Computed values

half-Heusler VRuSb, 600 K | DFT (r2SCAN) | frequency below which heat is carried (50%): 74 cm-1 | frequency below which heat is carried (90%): 191 cm-1
ScWMoO6 (P-31c), 300 K | r²SCAN+U | frequency below which heat is carried (50%): 59 cm-1 | frequency below which heat is carried (90%): 154 cm-1
Au2TeS (Cm), 600 K | r²SCAN+rVV10 | frequency below which heat is carried (50%): 34 cm-1 | frequency below which heat is carried (90%): 80 cm-1
InAl4S7 (Pmn21), 600 K | DFT (r2SCAN) | frequency below which heat is carried (50%): 32 cm-1 | frequency below which heat is carried (90%): 149 cm-1
olivine-type Mg2SiS4, 300 K | DFT (r2SCAN) | frequency below which heat is carried (50%): 68 cm-1 | frequency below which heat is carried (90%): 164 cm-1
Mg2V2O7 (C2/c), 600 K | DFT (r2SCAN) | frequency below which heat is carried (50%): 88 cm-1 | frequency below which heat is carried (90%): 365 cm-1
BaGdAgS3 (Cmcm), 600 K | r²SCAN+rVV10 | frequency below which heat is carried (50%): 44 cm-1 | frequency below which heat is carried (90%): 113 cm-1
Sc2IrO6 (P42/mnm), 600 K | DFT (r2SCAN) | frequency below which heat is carried (50%): 74 cm-1 | frequency below which heat is carried (90%): 175 cm-1